compound & space group & theory & result \\
\hline
C12H12NO2P & P21 & r2SCAN+rVV10 & Vzz(P) 2.34 ×10²¹ V/m²; quadrupole asymmetry parameter for phosphorus 0.62; Vzz(N) -11.8 ×10²¹ V/m²; quadrupole asymmetry parameter for nitrogen 0.98; absolute value of the nuclear quadrupole coupling constant of nitrogen 5.85 MHz; highest nuclear quadrupole resonance frequency of nitrogen 5.82 MHz \\
Mg8AuSn2 & Immm & r2SCAN & Vzz(Sn) -1.84 ×10²¹ V/m²; quadrupole asymmetry parameter for tin 0.81 \\